* Co1 Mn1 Nb1 Ti1 [P4mm, no. 99]: r2SCAN electrons per atom (filled shells, Co 3d) 7.8, band centre from the Fermi level (filled shells, Co 3d) -2.56 eV
* Sb1 Sn3 Te4 [I4/mmm, no. 139]: r2SCAN+rVV10 electrons per atom (filled shells, Sn 5s) 1.9, band centre from the Fermi level (filled shells, Sn 5s) -6.85 eV, electrons per atom (filled shells, Sn 5p) 2.0, electrons per atom (filled shells, Sb 5s) 1.9, band centre from the Fermi level (filled shells, Sb 5s) -9.24 eV, electrons per atom (filled shells, Sb 5p) 3.0
* Cs1 H4 K1 Mg1 [Cmcm, no. 63]: r2SCAN electrons per atom (filled shells, Cs 5p) 6.0, band centre from the valence band top (filled shells, Cs 5p) -7.71 eV, electrons per atom (filled shells, K 3p) 6.0, band centre from the valence band top (filled shells, K 3p) -13.28 eV, electrons per atom (filled shells, H 1s) 1.6, band centre from the valence band top (filled shells, H 1s) -1.23 eV
* Cu2 In3 Mg3 Rh1 [P-62m, no. 189]: r2SCAN electrons per atom (filled shells, In 5p) 2.8, band centre from the Fermi level (filled shells, In 5p) -3.21 eV
* Ir1 Ni1 Sc1 Ti1 [F-43m, no. 216]: r2SCAN electrons per atom (filled shells, Sc 3d) 2.0, band centre from the Fermi level (filled shells, Sc 3d) -2.98 eV, electrons per atom (filled shells, Ti 3d) 2.8, band centre from the Fermi level (filled shells, Ti 3d) -2.56 eV, electrons per atom (filled shells, Ni 3d) 8.8, band centre from the Fermi level (filled shells, Ni 3d) -2.37 eV
* PrCoGe [P4/nmm]: r2SCAN electrons per atom (filled shells, Pr 5d) 2.3, band centre from the Fermi level (filled shells, Pr 5d) -2.05 eV, electrons per atom (filled shells, Co 3d) 7.8, band centre from the Fermi level (filled shells, Co 3d) -2.09 eV, electrons per atom (filled shells, Ge 4s) 1.4, band centre from the Fermi level (filled shells, Ge 4s) -8.84 eV
* Ge1 In1 Mg4 Pt2 [P-6m2, no. 187]: r2SCAN electrons per atom (filled shells, Pt 5d) 9.2, band centre from the Fermi level (filled shells, Pt 5d) -3.81 eV, electrons per atom (filled shells, In 5s) 1.4, band centre from the Fermi level (filled shells, In 5s) -6.19 eV, electrons per atom (filled shells, In 5p) 3.0, band centre from the Fermi level (filled shells, In 5p) -3.09 eV
* NbAuGa [P21/m]: r2SCAN electrons per atom (filled shells, Nb 4d) 4.3, band centre from the Fermi level (filled shells, Nb 4d) -1.99 eV, electrons per atom (filled shells, Au 5d) 9.6, band centre from the Fermi level (filled shells, Au 5d) -4.98 eV, electrons per atom (filled shells, Ga 4s) 1.1, band centre from the Fermi level (filled shells, Ga 4s) -6.95 eV
* C₈H₆BrNS₂ [P2₁]: r2SCAN+rVV10 electrons per atom (filled shells, S 3p) 3.8, band centre from the valence band top (filled shells, S 3p) -3.47 eV, electrons per atom (filled shells, Br 4p) 5.0, band centre from the valence band top (filled shells, Br 4p) -2.98 eV
* Ag1 Au2 Ge1 Sr1 [Imm2, no. 44]: r2SCAN electrons per atom (filled shells, Ge 4p) 3.4, band centre from the Fermi level (filled shells, Ge 4p) -3.09 eV
* Ag2 Co1 Sc8 [Cm, no. 8]: r2SCAN electrons per atom (filled shells, Sc 3d) 1.9, band centre from the Fermi level (filled shells, Sc 3d) -1.21 eV, electrons per atom (filled shells, Co 3d) 8.0, band centre from the Fermi level (filled shells, Co 3d) -2.02 eV, electrons per atom (filled shells, Ag 4d) 9.7, band centre from the Fermi level (filled shells, Ag 4d) -5.31 eV
* Ag3 Al1 La1 [I4mm, no. 107]: r2SCAN electrons per atom (filled shells, La 5d) 2.1, band centre from the Fermi level (filled shells, La 5d) -2.12 eV, electrons per atom (filled shells, La 4f) 0.1, band centre from the Fermi level (filled shells, La 4f) -1.63 eV, electrons per atom (filled shells, Ag 4d) 9.8, band centre from the Fermi level (filled shells, Ag 4d) -5.16 eV
* In2 Y1 Zr1 [Cmmm, no. 65]: r2SCAN electrons per atom (filled shells, Y 4d) 2.2, band centre from the Fermi level (filled shells, Y 4d) -2.00 eV, electrons per atom (filled shells, Zr 4d) 3.1, band centre from the Fermi level (filled shells, Zr 4d) -1.47 eV, electrons per atom (filled shells, In 5s) 1.1, band centre from the Fermi level (filled shells, In 5s) -5.93 eV
* As2 Ca1 Co4 [P4<sub>2</sub>/mnm, no. 136]: r2SCAN electrons per atom (filled shells, Co 3d) 7.8, band centre from the Fermi level (filled shells, Co 3d) -2.34 eV, electrons per atom (filled shells, As 4s) 1.7, band centre from the Fermi level (filled shells, As 4s) -12.00 eV, electrons per atom (filled shells, As 4p) 4.2, band centre from the Fermi level (filled shells, As 4p) -4.12 eV
* K2NbF7 [P21/c]: r2SCAN electrons per atom (filled shells, K 3p) 6.0, band centre from the valence band top (filled shells, K 3p) -8.97 eV, electrons per atom (filled shells, Nb 4d) 2.1, band centre from the valence band top (filled shells, Nb 4d) -3.34 eV, electrons per atom (filled shells, F 2p) 5.6, band centre from the valence band top (filled shells, F 2p) -1.58 eV
* Ga1 Pd1 Yb1 [Pnma, no. 62]: r2SCAN electrons per atom (filled shells, Ga 4s) 1.1, band centre from the Fermi level (filled shells, Ga 4s) -6.58 eV, electrons per atom (filled shells, Ga 4p) 2.1, band centre from the Fermi level (filled shells, Ga 4p) -2.61 eV